DFT results

Crystal  Symmetry  Functional  Remark  Result
triclinic Hg₃As₂Cl₂  P1̄, #2  LDA  -  conventional cell volume 186.3 Å³; number of formula units Z 1; volume per atom 26.61 Å³
orthorhombic CaNaBN₂  Cmcm, #63  r2SCAN  -  unit cell volume 269.2 Å³; number of formula units Z 4
K2LiCuO2  Fmmm  r2SCAN  -  unit cell volume (48 atoms) 943.7 Å³
monoclinic InAlSc₂N₄  Pm, #6  PBEsol  -  conventional cell volume (8 atoms) 107.6 Å³
Pb2GaNbO6  I4/m  HSE06  -  volume of the conventional unit cell (20 atoms) 248.9 Å³; volume per atom 12.44 Å³
NaCl-type calcium selenide  -  PBE  -  unit-cell volume 214.0 Å³; number of formula units Z 4
cubic Pd₃Sm₃Sb₄  I4̄3d, #220  r2SCAN  -  volume of the unit cell 957.2 Å³; number of atoms in the cell 40
hexagonal GaHf₂O  P6₃/mmc, #194  LAK  -  volume of the unit cell (8 atoms) 125.2 Å³
V2CrFe9  P4/mmm  MACE-MPA-0 (machine-learned potential)  -  unit cell volume 133.8 Å³; number of atoms in the cell 12
NbMo  Cmmm  PBEsol  -  unit cell volume 65.05 Å³; number of formula units Z 2
triclinic C₈H₁₂Se₄  P1̄, #2  HSE06+D3(BJ)  -  cell volume V 286.6 Å³; number of atoms in the cell 24
MnFe2Ni3  Pmmm  r2SCAN  doubtful: it relaxed to a cell whose proportions differ from the given one's by over 8%  volume of the unit cell 69.96 Å³; number of atoms in the cell 6